First-principles data

Formula; Space group; System; Method; G0W0 ionization potential of the most stable surface [eV]; E_vac − E_CBM (G0W0, most stable face) [eV]
GaGeH₃CO₃; R3̄, #148; (0001)-oriented surface; band alignment in G0W0 (on r2SCAN's bands); 7.90; 1.10